First-principles data

Calculations on MgHfF6 (C2/m) with WC yield a unit cell volume of 252.4 Å³ and a number of atoms in the cell of 16.
Calculations on Ga4P3Sb (I-42m) with GFN1-xTB (tight binding) yield a unit cell volume of 381.4 Å³ and a number of formula units Z of 2.
With r2SCAN+rVV10, we obtain for MnN2O2Cl4 (C2/m) a unit cell volume (18 atoms) of 346.0 Å³.
Calculations on chalcopyrite copper indium sulfide with DFT (r2SCAN) yield a unit cell volume of 339.3 Å³, a number of atoms in the cell of 16 and a volume per atom of 21.20 Å³.
With DFT (r2SCAN), we obtain for BaPbTe2 (Fd-3m) a unit cell volume (64 atoms) of 2524 Å³.
Calculations on ZnTe (zinc telluride) (F-43m) with bond-order (force field) yield a unit cell volume (8 atoms) of 219.1 Å³.
Calculations on LaOBr (lanthanum oxybromide) (P4/nmm) with DFT-PBEsol yield a unit cell volume of 124.3 Å³, a number of formula units Z of 2 and a volume per atom of 20.71 Å³.
Calculations on Ti3Co2Au3 (P-62m) with PET-OMat-S (machine-learned potential) yield a unit cell volume (8 atoms) of 121.8 Å³.
With MACE-MPA-0 (machine-learned potential), we obtain for L12 TiCo3 a unit cell volume of 46.68 Å³ and a number of atoms in the cell of 4.
Calculations on ordered SnZnSe1.5Te0.5 (C2) with vdW-DF (remark: doubtful: it relaxed to a cell whose proportions differ from the given one's by over 8%) yield a unit cell volume of 498.8 Å³, a number of atoms in the cell of 16 and a volume per atom of 31.17 Å³.
With DFT-PBEsol, we obtain for PdAu3 (I4/mmm) a unit cell volume (8 atoms) of 130.6 Å³.
With HSEsol, we obtain for AuCu4Sn (F-43m) a unit cell volume of 334.6 Å³ and a number of atoms in the cell of 24.